- gamma-MoC [P-6m2], Pd substituting for Mo, 1 in 18: DFT-r2SCAN substitutional energy 3.46 eV
- tetragonal LaVO4 [I41/amd]: HSE06+BSE (remark: doubtful) EB of the lowest-lying direct exciton 1.044 eV, spectral position of the lowest-energy bright exciton 3.957 eV, BSE refractive index at 589 nm 2.116
- Cs4BeBiSb [R3m], (10-11) surface: r2SCAN+rVV10 γ_surf 0.21 J m-2
- orthorhombic YSc2InN4 [Pmmm, #47], ε_biax = +2.25% in the (010) plane: DFT-PBEsol ΔE vs. the undeformed cell 13.64 meV atom⁻¹, average in-plane stress (tensile positive) 7.617 GPa